Calculations on half-Heusler PtTiGe (+2% uniaxial strain along [001], other dimensions held) with SOGGA11 yield a lowest zone-center optical phonon frequency (negative if imaginary) of 185.7 cm-1. Calculations on ZnZrBaAs3 (No. 11) with r2SCAN+rVV10 yield a principal EFG component V_zz at the Ba site of 2.84 ×10²¹ V/m², an EFG asymmetry parameter η at the Ba site of 0.88, an absolute value of eQV_zz/h at the barium nucleus of 16.2 MHz, a highest-frequency Ba NQR line of 9.08 MHz, a principal EFG component V_zz at the Zr site of -3.79 ×10²¹ V/m² and an EFG asymmetry parameter η at the Zr site of 0.45. Calculations on YGdO2Te (No. 107) with DFT (r2SCAN) yield a principal EFG component V_zz at the Gd site of 13.6 ×10²¹ V/m², an EFG asymmetry parameter η at the Gd site of 0.00, an absolute value of eQV_zz/h at the gadolinium nucleus of 417 MHz, a highest-frequency Gd NQR line of 209 MHz, a principal EFG component V_zz at the Y site of 8.28 ×10²¹ V/m² and an EFG asymmetry parameter η at the Y site of 0.00. Calculations on C14H26N2O8 (No. 5) with r2SCAN+rVV10 yield an E_hull of 109 meV/atom, an atomization energy per atom of 4.51 eV per atom and a volumetric mass density of 1.42 g cm⁻³.